DFT results

Formula; Symmetry; Functional; Result
LaNiBe4; #187; r2SCAN+rVV10; "density 4.92 g/cm³; energy above competing phases 213 meV/atom; cohesive energy 4.13 eV/atom; states at Fermi level 0.50 per eV per atom"
NaZn4N3; #166; r²SCAN; "density 5.61 g/cm³; energy above competing phases 21 meV/atom; cohesive energy 2.74 eV/atom"